Calculated properties

## NaPtPS4 in I4/mcm
r²SCAN results
unit cell volume (28 atoms): 666.5 Å³
volume per atom: 23.80 Å³

## Y12SnSi4S28 in P1
r2SCAN+rVV10 results
volume of the conventional unit cell: 949.5 Å³
number of formula units Z: 1